Calculated properties

Compound & Symmetry & Functional & Result \\
\hline
In7N3Sb2As2 & P1 & PBEsol & conventional cell volume (Z = 1) 321.6 Å³ \\
RuN2 & Pnnm & mBEEF & conventional cell volume 53.53 Å³; number of atoms in the cell 6 \\
Au2 Ni1 & No. 12 & MACE-MPA-0 (machine-learned potential) & conventional cell volume 188.3 Å³; number of atoms in the cell 12 \\
AgNi8In3 & R3m & PBEsol & conventional cell volume (hexagonal axes) 473.1 Å³; number of formula units Z 3 \\
tetragonal WSi2 & I4/mmm & r2SCAN+rVV10 & conventional cell volume 80.10 Å³; number of atoms in the cell 6 \\
Ga5 Ni2 Zr1 & No. 139 & r²SCAN & conventional cell volume 232.0 Å³; number of atoms in the cell 16; volume per atom 14.50 Å³ \\
B2 BaTe & - & r2SCAN+D3(BJ) & conventional cell volume 75.28 Å³; number of atoms in the cell 2; volume per atom 37.64 Å³ \\
Hf2CN & Cm & PBE & conventional cell volume (Z = 6) 292.8 Å³; volume per atom 12.20 Å³ \\
CaSn2 & Imma & r²SCAN & conventional cell volume 344.3 Å³; number of atoms in the cell 12; volume per atom 28.69 Å³ \\
Cd2 Si1 Te4 & No. 121 & LDA & conventional cell volume (14 atoms) 444.4 Å³; volume per atom 31.74 Å³ \\
Na2 O4 Pb1 Sn1 & No. 187 & MACE-MPA-0 (machine-learned potential) & conventional cell volume (8 atoms) 129.8 Å³ \\
Sb2 Te1 Zn1 & No. 160 & BEEF-vdW & conventional cell volume (hexagonal axes, Z = 3) 402.5 Å³ \\
Ba1 I1 La1 O6 & No. 149 & PBEsol & conventional cell volume 157.8 Å³; number of formula units Z 1 \\
ZnGaSe2 & P4/nmm & r2SCAN+rVV10 & conventional cell volume 177.7 Å³; number of atoms in the cell 8 \\
LiLaBi2 & P4/nmm & r²SCAN & conventional cell volume (8 atoms) 229.6 Å³ \\
KCuFe₂Se₄·H₂O & No. 76 & r²SCAN & conventional cell volume 927.5 Å³; number of formula units Z 4 \\